Calculations on the (20-1) facet of Cu<sub>2</sub>TiS<sub>3</sub> (space group C2/m, no. 12) (top layer S, then S and Ti) with DFT-r2SCAN yield an outer atoms move out from slab middle (S) of -0.03 Å.
With r²SCAN+rVV10, we obtain for amorphous Al48La23B16Si13 oxynitride with 31% N (remark: a learned potential made the glass) a mean Born charge (Al) of 2.70 e, a mean Born charge (B) of 1.97 e, a mean Born charge (La) of 3.99 e, a mean Born charge (N) of -2.37 e, a mean Born charge (O) of -2.06 e and a mean Born charge (Si) of 3.10 e.
With DFT-HSE06, we obtain for CmZn<sub>3</sub>As<sub>3</sub> (space group R-3, no. 148) a computed least direct gap of 1.07 eV and a computed band gap with spin-orbit coupling of 0.87 eV.
With r²SCAN+rVV10, we obtain for CaSe(100) [Fm-3m]/AlInP<sub>2</sub>(100) [P-4m2] [zincblende (110)], coincidence cell 2 a work of separation of 0.662 J/m², a shortest distance across of 2.58 Å and an interface dipole of -1.58 eV.
With HSE06 with spin–orbit coupling, we obtain for CuGa<sub>3</sub>P<sub>2</sub>Se<sub>2</sub> (space group P-4m2, no. 115) a undoped conductivity over relaxation time (a, 900 K) of 0.00054 ×10¹⁸ per Ω m s and a undoped conductivity over relaxation time (c, 900 K) of 0.00035 ×10¹⁸ per Ω m s.
Calculations on Ba<sub>3</sub>OsN<sub>3</sub> (space group P6<sub>3</sub>/m, no. 176) with DFT-r2SCAN yield an electron mass (in the ab plane) of 4.3 m_e and an electron mass (along c) of 0.67 m_e.
Calculations on GaAl<sub>3</sub>As<sub>4</sub> (space group I-42m, no. 121) with DFT-HSE06 yield a volume of 23 Å³ per atom.
With r²SCAN+rVV10, we obtain for PbSiH<sub>2</sub>F<sub>8</sub> (space group C2/m, no. 12) a volume of 12 Å³ per atom.
With r²SCAN+rVV10, we obtain for Ti<sub>5</sub>Si<sub>4</sub>(100) [P4<sub>1</sub>2<sub>1</sub>2]/BaZnOS(110) [Cmcm] (remark: this method failed a lab check: work of separation) a work of separation of 2.76 J/m².
Calculations on CdHgTe<sub>2</sub> (space group P4/nmm, no. 129) (2:2 superlattice) with DFT-HSE06 yield a computed band gap of 0.0 eV.
With PBE+D3, we obtain for CePO<sub>4</sub> (space group P2<sub>1</sub>/c, no. 14) a spin moment of Ce of 0.94 μB.
Calculations on Pt<sub>2</sub>CuAl (space group P4/mmm, no. 123) with PET-OMAD-S (machine-learned potential) yield a bulk modulus of 199 GPa.
With r²SCAN+U, we obtain for Cs2Mn(SO4)2·6H2O (space group P21/c) a rms displacement at 298 K (Cs, a) of 0.169 Å, a rms displacement at 298 K (Cs, b) of 0.168 Å, a rms displacement at 298 K (Cs, c) of 0.169 Å, a rms displacement at 298 K (Mn, a) of 0.143 Å, a rms displacement at 298 K (Mn, b) of 0.142 Å and a rms displacement at 298 K (Mn, c) of 0.134 Å.
Calculations on BiSnSbO<sub>6</sub> (space group P312, no. 149) with DFT-r2SCAN yield a field gradient Vzz (Sb) of 4.77 ×10²¹ V/m², a field gradient's asymmetry (Sb) of 0.00, a quadrupole coupling size (Sb) of 62.6 MHz, a highest NQR line (Sb) of 18.8 MHz, a field gradient Vzz (O) of -9.35 ×10²¹ V/m² and a field gradient's asymmetry (O) of 0.47.
With DFT-r2SCAN, we obtain for Na<sub>3</sub>ZrV<sub>2</sub>S<sub>6</sub> (space group C2/m, no. 12) a largest spin moment within a sphere of 2.01 μB.
With DFT-HSE06, we obtain for HfNbC (space group R3m, no. 160) a computed band gap of 0.0 eV.
Calculations on Ba2Cu2AsSbF2 (space group P4mm) (+2.4% biaxial strain in the (001) plane) with DFT-r2SCAN yield a lattice constant a of 4.430 Å, a lattice constant c of 8.951 Å, a density of 6.016 g/cm³, a mean distance to the nearest neighbour of 2.585 Å, a shortest distance from F to its first shell of neighbours of 2.653 Å and a longest distance from F to its first shell of neighbours of 2.666 Å.
Calculations on Mn2FeC (space group P21/c) with DFT-r2SCAN yield a states at the Fermi level of 0.49 per eV per atom.
In experiments on ZnCo2O4 (Fd-3m), a = 8.047 Å (spinel). Calculations on spinel ZnCo<sub>2</sub>O<sub>4</sub> with r²SCANh yield a lattice constant a of 8.038 Å.
Calculations on C<sub>13</sub>H<sub>17</sub>BrCl<sub>2</sub>N<sub>2</sub>OPtS (space group P-1, no. 2) with r²SCAN+rVV10 shifted to the HSE06 gap yield a refractive index at long wavelengths of 1.80, an electronic permittivity of 3.25, a refractive index at 589 nm of 1.84, a birefringence at long wavelengths of 0.133, a birefringence at 589 nm of 0.150 and a Abbe number of 29.
Calculations on YGe<sub>2</sub>TaO<sub>8</sub> (space group I-4m2, no. 119) with DFT-r2SCAN yield a lowest optical phonon at the zone centre (negative if imaginary) of 90.49 cm⁻¹, a mean electronic relative permittivity of 4.156, a long-wavelength refractive index (mean over directions) of 2.039 and a birefringence (extraordinary less ordinary index) of 0.132.
With r²SCAN with spin–orbit coupling, we obtain for C7H3BaNO4 (space group C2/c) a valence spin splitting of 0.00 meV, a valence spin splitting coefficient α of 0.00 eV Å, a conduction spin splitting of 0.00 meV and a conduction spin splitting coefficient α of 0.00 eV Å.
With r²SCAN with HSE06 band edges, we obtain for substitutional Cl on the O site in M'-type YTaO<sub>4</sub> (4g site at (0.25, 0.08, 0.6)) a zero phonon line (hole capture at charge 0) of 4.77 eV, a relaxation energy (hole capture at charge 0) of 0.82 eV, a mean phonon energy (hole capture at charge 0) of 73 meV, a lower bound on the Huang Rhys factor (hole capture at charge 0) of 11.2, a classical barrier to nonradiative capture (hole capture at charge 0) of 4.73 eV and an emission peak if radiative (hole capture at charge 0) of 3.95 eV.
With HSE06 with spin–orbit coupling, we obtain for conduction electrons in SrZn<sub>2</sub>N<sub>2</sub> (space group P-3m1, no. 164) a Seebeck coefficient at 600 K (doping 1e+18 per cm³) of -354 μV/K, a Seebeck coefficient at 600 K (doping 1e+19 per cm³) of -170 μV/K and a Seebeck coefficient at 600 K (doping 1e+20 per cm³) of -54 μV/K.
Calculations on Sr2CaPt4In3 (space group P-4m2) with DFT-r2SCAN yield a field gradient Vzz (Sr) of 1.42 ×10²¹ V/m², a field gradient's asymmetry (Sr) of 0.89, a quadrupole coupling size (Sr) of 10.4 MHz, a highest NQR line (Sr) of 1.62 MHz, a field gradient Vzz (Ca) of 2.48 ×10²¹ V/m² and a field gradient's asymmetry (Ca) of 0.00.
Experiment gives LiNbO3 (R3c) a bulk modulus of 112 GPa. Calculations on LiNbO<sub>3</sub> (space group C2/m, no. 12) with DFT-r2SCAN yield a hydrostatic bulk modulus of 42.7 GPa.
With DFT-HSE06, we obtain for Ni8Mg (space group I4/mmm) a computed band gap of 0.0 eV.
Calculations on YHOSe (space group P2<sub>1</sub>/m, no. 11) with DFT-HSE06 yield a computed band gap of 3.1 eV.
Calculations on Cr<sub>2</sub>Rh<sub>3</sub>Pt<sub>4</sub> (space group C2/m, no. 12) with DFT-r2SCAN yield a plasma frequency of 3.05 eV, a rms Fermi velocity of 2.15 ×10⁵ m/s, a resistivity times mean free path of 12.6 ×10⁻¹⁶ Ω m², a lowest plasma frequency of 2.93 eV, a highest plasma frequency of 3.18 eV and a resistivity times mean free path along best axis of 11.3 ×10⁻¹⁶ Ω m².
Calculations on weberite-type Ag2MgCrF7 (space group Imma) with r²SCAN+U (remark: has imaginary modes) yield a most imaginary phonon frequency of -16 cm-1, a highest phonon frequency of 626 cm-1 and a highest longitudinal phonon frequency at gamma of 621 cm-1.
Calculations on Ge33Sb21Te23Se23 glass with r²SCAN+rVV10 (remark: a learned potential made the glass) yield a density of 5.412 g/cm³, a Young's modulus of 27.141 GPa, a mean coordination of 2.930, a mean bond length of 2.660 Å and a formation energy of -0.016 eV/atom.
Calculations on MgNiRh<sub>4</sub>Ga<sub>2</sub> (space group P4/mmm, no. 123) with DFT-r2SCAN yield a states at the Fermi level of 0.27 per eV per atom.